| Crystal | Space group | System | Method | Remark | Result |
|---|---|---|---|---|---|
| β-calcium tetraborate | - | nitrogen incorporated on the oxygen sublattice, site 4b at 0.23 0.86 0.66, in the growth that favours it most | r2SCAN with HSE06 band edges | further charges may be stable | formation energy with Fermi level at valence band top (charge 0) 2.23 eV; formation energy with Fermi level at valence band top (charge -1) 4.73 eV |
| calcium hafnium sulfide | Pnma | hafnium vacancy, in the growth that favours it most | r2SCAN with HSE06 band edges | further charges may be stable | formation energy with Fermi level at valence band top (charge -2) 5.27 eV; formation energy with Fermi level at valence band top (charge -4) 7.01 eV |
| Cu2HgSiTe3S | Cm | Co on Cu's site, in the growth that favours it most | r2SCAN+rVV10 with HSE06 band edges | further charges may be stable | formation energy with Fermi level at valence band top (charge +1) 0.78 eV; formation energy with Fermi level at valence band top (charge 0) 1.16 eV |
| GaAl3O6 | P-1 | gallium vacancy, in the growth that favours it most | r2SCAN with HSE06 band edges | further charges may be stable | formation energy with Fermi level at valence band top (charge -3) 13.39 eV |
| Be4Te3Se | P-4m2 | selenium vacancy, in the growth that favours it most | r2SCAN with HSE06 band edges | - | formation energy with Fermi level at valence band top (charge +2) 0.51 eV; formation energy with Fermi level at valence band top (charge +1) 1.87 eV; formation energy with Fermi level at valence band top (charge 0) 3.43 eV; formation energy with Fermi level at valence band top (charge -1) 5.70 eV; formation energy with Fermi level at valence band top (charge -2) 7.66 eV; formation energy with Fermi level at valence band top (charge -3) 10.50 eV |
| Ag2GeTeS2 | Imm2 | sulfur vacancy, in the growth that favours it most | r2SCAN+rVV10 with HSE06 band edges | further charges may be stable | formation energy with Fermi level at valence band top (charge 0) 1.01 eV |
| CdZnSe2 | Pmn21 | lithium incorporated on the cadmium sublattice, in the growth that favours it most | r2SCAN+rVV10 with HSE06 band edges | - | formation energy with Fermi level at valence band top (charge +1) 1.25 eV; formation energy with Fermi level at valence band top (charge 0) 0.93 eV; formation energy with Fermi level at valence band top (charge -1) 1.00 eV |
| pyrochlore scandium disilicate | - | oxygen interstitial, in the growth that favours it most | r2SCAN with HSE06 band edges | further charges may be stable | formation energy with Fermi level at valence band top (charge 0) 4.24 eV; formation energy with Fermi level at valence band top (charge -1) 7.24 eV; formation energy with Fermi level at valence band top (charge -2) 10.32 eV |
| defect chalcopyrite HgAl2Se4 | I-4 | selenium interstitial, in the growth that favours it most | r2SCAN with HSE06 band edges | - | formation energy with Fermi level at valence band top (charge +4) 0.15 eV; formation energy with Fermi level at valence band top (charge +3) -0.21 eV; formation energy with Fermi level at valence band top (charge +2) -0.25 eV; formation energy with Fermi level at valence band top (charge +1) 0.78 eV; formation energy with Fermi level at valence band top (charge 0) 1.91 eV; formation energy with Fermi level at valence band top (charge -2) 6.99 eV |
| Li3Zn2SbO6 | C2/m | F on O's site, site 4i at 0.26 0 0.73, in the growth that favours it most | r2SCAN with HSE06 band edges | - | formation energy with Fermi level at valence band top (charge +1) -1.74 eV; formation energy with Fermi level at valence band top (charge -1) 5.74 eV |
| Ag6Mo10O33 | P-1 | Cd on Ag's site, site 2i at 0.49 0.45 0.76, in equilibrium with the phases into which the crystal would decompose | r2SCAN with HSE06 band edges | further charges may be stable | formation energy with Fermi level at valence band top (charge +1) -1.21 eV |
| C6H2PO2F5 | P21 | oxygen vacancy, site 2a at 0.26 0.17 0.03, in the growth that favours it most | r2SCAN+rVV10 with HSE06 band edges | - | formation energy with Fermi level at valence band top (charge +2) 1.32 eV; formation energy with Fermi level at valence band top (charge +1) 1.08 eV; formation energy with Fermi level at valence band top (charge 0) 1.59 eV |